First-principles data

According to r2SCAN meta-GGA, cubic TaTi₃N₄ in Pm-3m, #221 has an electron phonon coupling lambda of 1.18, a three lowest branches share of lambda of 25 %, a superconducting temperature of 21 K, a superconducting temperature anisotropic of 22 K, a superconducting temperature by McMillan's formula of 22 K and a superconducting temperature by Allen and Dynes formula of 23 K. At the PBEsol+SOC level, Sr3Al2Sn2 in Immm shows an electron phonon coupling lambda of 0.28, a three lowest branches share of lambda of 14 %, a superconducting temperature of 0.00 K, a superconducting temperature anisotropic of 0.00 K, a Sommerfeld coefficient with phonon enhancement of 6.2 mJ/(K² mol of formula units) and a states of both spins at Fermi level of 0.29 per eV per atom.